{"formula": "orthorhombic Ni₃Sn₂", "case": "(001)-oriented surface, Sn termination above 3 Ni", "xc": "DFT (r2SCAN)", "surface energy γ [J/m²]": 1.32}
{"formula": "In₂Se₃ (indium(III) selenide)", "sg": "Cm, No. 8", "case": "start: HSE06", "observed": "In2Se3 (phase not stated): smallest direct gap = 1.42 eV (direct)", "xc": "G0W0 from HSE06", "smallest direct quasiparticle gap from G0W0 on top of HSE06 [eV]": 1.72, "excess of the smallest direct quasiparticle bandgap over the fundamental one in one-shot GW from HSE06 [eV]": 0.22}
{"formula": "wurtzite aluminum nitride", "sg": "P6₃mc, No. 186", "case": "Tiᵢ", "xc": "DD-RSH-CAM", "E(0/+1) - E_VBM [eV]": 5.55, "E_CBM - E(0/+1) [eV]": 0.92, "E(-1/0) - E_VBM [eV]": 6.46, "E_CBM - E(-1/0) [eV]": 0.01}
{"formula": "rock-salt CrN", "sg": "Fm-3m", "case": "(001) surface, 6.1 Å film", "xc": "PBEsol+DMFT", "remark": "not the ground state", "maximum PM-phase persistent d-shell moment [Bohr magnetons]": 2.104, "largest instantaneous d-shell magnetic moment [Bohr magnetons]": 2.648}
{"formula": "intermetallic SrCu₂", "sg": "I4₁/amd, No. 141", "xc": "DFT (r2SCAN)", "B0 [GPa]": 52}
{"formula": "CdSnGe2As4", "sg": "I-4", "xc": "DFT (r2SCAN)", "electronic DOS in a window of about ±0.4 eV centered on the Fermi energy [states/eV per atom]": 0.395, "max. Γ phonon freq. (computed cell) [cm⁻¹]": 235.8}
{"formula": "lanthanum germanide LaGe₅", "sg": "Immm, No. 71", "xc": "DFT (r2SCAN)", "V/N [Å^3/atom]": 21.2}
{"formula": "SbSe", "sg": "Imm2, No. 44", "xc": "r2SCAN+rVV10", "ΔEf [eV/atom]": -0.15}
{"formula": "magnesium mercury zinc sulfide MgHg₂ZnS₄", "sg": "R3m, No. 160", "case": "(11-20)-oriented surface, film 8.0 angstroms in thickness", "xc": "DFT (PBEsol)", "calculated minimum direct energy gap [eV]": 1.544}
{"formula": "indium gallium titanium phosphide InGa₂TiP₄", "sg": "P-42m, No. 111", "case": "keeping the InGa₂AlP₄ lattice", "xc": "DFT (r2SCAN)", "magnetic moment per atom [μB per atom]": 0.12}
{"formula": "lithium barium ruthenium oxide LiBa₂RuO₆", "sg": "I4/mmm, No. 139", "case": "keeping the LiSr₂RuO₆ lattice", "xc": "DFT (r2SCAN)", "Debye temperature from elastic constants [K]": 468.6}
{"formula": "P-62m TaN(10-11) grown on P6₃/mmc Nd(0001)", "xc": "r2SCAN+rVV10", "separation work [J/m²]": 2.98, "closest atomic contact across the interface [angstrom]": 2.26, "work function of TaN minus that of Nd [eV]": 0.73}
{"formula": "LaMo₂Si₂C", "sg": "P4/mmm, No. 123", "xc": "BEEF-vdW", "V/N [Å^3/atom]": 16.5}
{"formula": "YSbO₂F₂", "sg": "P-4m2, No. 115", "xc": "SevenNet-0 (machine-learned potential)", "lowest optical-branch frequency at the BZ center (negative for an imaginary mode) [cm⁻¹]": -128.7}
{"formula": "Yb3Si5 on InGaAs2(110)", "xc": "r2SCAN with HSE06 band edges", "remark": "this method failed a lab check: a barrier's change between two contacts on one III–V crystal; this method failed a lab check: a barrier's change between two nitrides or other such compounds on Si or Ge", "Ec − EF at the interface [eV]": -0.30, "EF − Ev at the interface [eV]": 0.82}
{"formula": "intermetallic HfTi₃Pd₂", "sg": "P4mm, No. 99", "xc": "DFT (r2SCAN)", "real part of the dielectric constant at a wavelength of 633 nm": -8.9, "absorptive part ε2 of the complex permittivity for 633 nm light": 27}
{"formula": "intermetallic Zr₄CoRh", "sg": "I422, No. 97", "xc": "DFT (r2SCAN)", "nearest-neighbour Zr–Co distance [angstrom]": 2.76, "nearest-neighbour Zr–Rh distance [angstrom]": 2.76}
{"formula": "Pb₃CdS₂Se₂", "sg": "R3m, No. 160", "case": "under biaxial strain of -1.5% in the (11-20) plane", "xc": "r2SCAN+rVV10", "hole eff. mass (directional harmonic avg.) [m0]": 0.309}
{"formula": "KNaTe", "sg": "Pnma", "case": "interstitial H", "xc": "hybrid DFT (HSE06)", "E(-1/+1) - E_VBM [eV]": 1.70, "E_CBM - E(-1/+1) [eV]": 1.20}
{"formula": "Sr3Pd2Au2Sn4", "sg": "Immm", "xc": "DFT (r2SCAN)", "electric field gradient Vzz at Pd [×10²¹ V/m²]": 4.29, "asymmetry parameter η of the Pd EFG tensor": 0.00, "Pd NQCC (absolute value) [MHz]": 68.5, "highest NQR transition frequency for Pd [MHz]": 20.6}
{"formula": "Sr₄P₂BrI", "sg": "R-3m, No. 166", "xc": "DFT (PBEsol)", "lowest optical-branch frequency at the BZ center (negative for an imaginary mode) [cm⁻¹]": 39.49, "mean clamped-ion dielectric constant": 5.801, "long-wavelength refractive index n∞ averaged over polarisation directions": 2.409}
{"formula": "Ba2TaNO3", "sg": "Cmcm", "xc": "hybrid DFT (HSE06)", "calculated VBM–CBM gap [eV]": 1.99}
{"formula": "KSrBiCl6", "sg": "P-31c", "xc": "r2SCAN+rVV10", "convex hull distance ΔE_hull [meV per atom]": 49, "cohesive energy [eV/atom]": 3.49, "density ρ [g/cc]": 3.11, "energy of formation including the spin-orbit interaction [eV/atom]": -1.967}
{"formula": "Ba₄OCl₆ (barium oxychloride)", "sg": "P6₃mc, No. 186", "xc": "r2SCAN+rVV10", "phonon cutoff frequency [cm⁻¹]": 374, "ωLO,max at Γ [cm⁻¹]": 374, "average phonon frequency [cm⁻¹]": 139, "Debye temp. (from avg. phonon frequency) [K]": 266, "largest phonon DOS gap [cm⁻¹]": 95, "E_ZPE [meV per atom]": 25.8}